ordered Cd0.8Hg0.2S0.8Te0.2 (space group I-4m2, #119) by PET-MAD-S 1.6 (machine-learned potential) -> min. optical phonon freq. at Γ (imag. as negative) 26.44 cm^-1, directionally averaged lattice thermal conductivity κL at 300 K 1.669 W/m·K, phonon thermal conductivity perpendicular to the c-axis at 300 K 2.005 W/m·K, average κL at 300 K (isotopically pure) 1.690 W/m·K
Cu2WSe4 (space group P-42m, #111) by r²SCAN with spin–orbit coupling -> depth of the split-off band below the valence-band maximum 0.10 eV, hole-band spin splitting 14 meV, valence-band spin-splitting constant 0.22 eV Å, conduction-band spin splitting 34 meV, CB spin-splitting coefficient α 0.43 eV Å
Ba(N3)Cl (space group P2_1/m, #11) by r2SCAN meta-GGA -> electric field gradient Vzz at Ba -2.15 ×10²¹ V/m², η of the EFG at Ba 0.32, Ba quadrupolar coupling magnitude 12.2 MHz, highest zero-field quadrupole resonance frequency of the Ba nuclei 6.23 MHz, electric field gradient Vzz at Cl -0.99 ×10²¹ V/m², η of the EFG at Cl 0.92
Ba3Ga4O9 (space group P-1, #2) by r²SCAN with spin–orbit coupling -> hole-band spin splitting 0.00 meV, valence-band spin-splitting constant 0.00 eV Å, conduction-band spin splitting 0.00 meV, CB spin-splitting coefficient α 0.00 eV Å
LaYSi3 (space group Cmcm, #63) by r2SCAN meta-GGA -> spectral width of the indefinite-permittivity range 0.00 eV, mean imaginary dielectric constant ε₂ due to interband transitions at wavelengths of 800 to 2500 nm 40
AcH2I3 (space group C2/m, #12) by r²SCAN+rVV10 -> formation energy relative to the convex hull 117 meV per atom, atomization energy per atom 3.26 eV atom⁻¹, mass per unit volume 4.42 g/cm^3, formation enthalpy with spin-orbit coupling -1.103 eV atom⁻¹
PtNiB2 (space group Pmn21) by vdW-DF3-opt1 -> DOS within ~0.2 eV of EF 0.368 states/eV per atom
CuInZrS3 (space group Cmcm) by r2SCAN meta-GGA -> formation energy relative to the convex hull 25 meV per atom, atomization energy per atom 4.59 eV atom⁻¹, mass per unit volume 4.79 g/cm^3
Ca3Ag4Al2 (space group C2/m, #12) by r2SCAN meta-GGA -> lightness (L*) 87, a* (CIELAB colour) -3, yellowness (b*) 0.00, C* (CIELAB color) 3
HfCo4Sn (space group F-43m, #216) by r2SCAN meta-GGA -> average net Bader charge per Hf atom 1.55 e, average net Bader charge per Co atom -0.38 e, average net Bader charge per Sn atom -0.04 e
CaTa2O4 (space group Pbcm, #57), temperature: 300 by r2SCAN meta-GGA -> κph ∥ c (300 K, BTE, r2SCAN) 47.07 W/m·K
Fm-3m TiC(100) on Pm-3m Ca3PN(110) by r²SCAN+rVV10 with HSE06 band edges (remark: this method failed a lab check: a barrier's change between two metals on one substrate) -> n-SBH 1.67 eV, p-SBH -0.0518 eV
Y6ScAl2 (space group C2/m) by r2SCAN meta-GGA -> ΔEf -0.2 eV atom⁻¹
Hf2TiAgN (space group P4/mmm, #123) by r2SCAN meta-GGA -> Fermi-level density of states g(EF) in the presence of SOC 0.38 per eV per atom
KAl2(PO4)2(OH)·4H2O (space group Pba2) by r²SCAN and r²SCAN+rVV10 -> maximum polar-mode LO frequency ωLO 3802 cm^-1
Sc4Au3Sn (space group R-3m, #166) by r2SCAN meta-GGA -> ΔEf -0.8 eV atom⁻¹